Calculated properties

Q: What does DFT (r2SCAN) give for Al5SiTe4 [I4/m]?
A: The unit-cell volume (20 atoms) is 467.0 Å³.

Q: What does mBEEF give for Fe4Pt5 [I4/mmm]?
A: The unit-cell volume (Z = 2) is 247.5 Å³.

Task: estimate the DFT-PBEsol result for CoIn2 [I4/mcm].
Answer: unit-cell volume (12 atoms) 219.2 Å³

Task: estimate the PET-OMat-S (machine-learned potential) result for Sc2Ni2Si [Immm].
Answer: unit-cell volume 155.1 Å³ and number of atoms in the cell 10

Q: What does DFT (LDA) give for chalcopyrite BeGeN2?
A: The unit-cell volume (Z = 4) is 143.2 Å³.

Task: estimate the DFT-PBE result for wurtzite magnesium selenide [P63mc].
Answer: unit-cell volume (4 atoms) 107.6 Å³

Q: What does DFT (r2SCAN) give for Mg2Cd3InCu2 [C222]?
A: The unit-cell volume is 293.0 Å³ and the number of atoms in the cell is 16.

Q: What does PBE0 give for TlAlF6 [P-31c]?
A: The unit-cell volume is 205.1 Å³, the number of atoms in the cell is 16 and the volume per atom is 12.82 Å³.

Q: What does r2SCAN+rVV10 give for LiBa2Cd2As3 [P63/mmc]?
A: The unit-cell volume (Z = 2) is 433.1 Å³.

Q: What does DFT (r2SCAN) give for silver metagermanate [Aem2]?
A: The unit-cell volume is 362.4 Å³ and the number of formula units Z is 4.

Task: estimate the DFT (r2SCAN) result for GdFe2Ge2 [I4/mmm].
Answer: unit-cell volume 168.9 Å³ and number of atoms in the cell 10

Task: estimate the DFT-PBEsol result for Ta2NbN3 [Amm2].
Answer: unit-cell volume 127.7 Å³, number of atoms in the cell 12 and volume per atom 10.64 Å³

Task: estimate the DFT (r2SCAN) result for potassium hexafluorophosphate [R-3].
Answer: unit-cell volume (hexagonal axes) 310.6 Å³ and number of formula units Z 3

Q: What does PET-MAD-S 1.6 (machine-learned potential) give for La2RhAu [R3m]?
A: The unit-cell volume (hexagonal axes, 12 atoms) is 329.5 Å³.

Q: What does DFT (r2SCAN) give for Li3LaAs2 [P-3m1]?
A: The unit-cell volume is 115.6 Å³ and the number of formula units Z is 1.

Task: estimate the DFT-PBE result for CdHgSe2 [P-4m2].
Answer: unit-cell volume 121.3 Å³ and number of formula units Z 1

Q: What does HISS give for CsKHf2Te4 [Pm]?
A: The unit-cell volume is 260.3 Å³ and the number of formula units Z is 1.

Task: estimate the PET-OMat (a learned potential that was trained on PBE), at its own relaxed structure and not DFT's result for Ni2TiAl [Fm-3m].
Answer: unit-cell volume (Z = 4) 203.8 Å³

Task: estimate the r2SCAN+U result for Rb5Pu2F12 [C2/m].
Answer: unit-cell volume (38 atoms) 755.1 Å³

Task: estimate the r2SCAN+U result for Ni3O2(BO3) [Pbam].
Answer: unit-cell volume (Z = 4) 327.6 Å³

Q: What does DFT (r2SCAN) give for HfZrCoNi3Si4 [P2]?
A: The unit-cell volume is 134.3 Å³ and the number of atoms in the cell is 10.

Task: estimate the DFT (LDA) result for TiSiC2 [P-6m2].
Answer: unit-cell volume (4 atoms) 43.78 Å³ and volume per atom 10.95 Å³

Task: estimate the DFT (r2SCAN) result for Cs2K3TlF6 [C2/m].
Answer: unit-cell volume (24 atoms) 526.1 Å³

Q: What does r2SCAN+D3(BJ) give for neon [Im-3m] (remark: doubtful: two programs disagree under rVV10)?
A: The unit-cell volume (2 atoms) is 35.33 Å³.